Computed values

Ga5AlP4Sb2 (Pmm2) was studied in TM, where its theoretical E_g equals 0.43 eV.
NaNCO (R3m) was studied in HSE06, where its theoretical E_g equals 5.94 eV.